| compound | space group | functional | remark | cell volume [Å³] | number of atoms in the cell |
|---|---|---|---|---|---|
| orthorhombic caesium tin iodide | Pnma | r²SCAN+rVV10 | it relaxed far from the starting structure | 910.8 | 20 |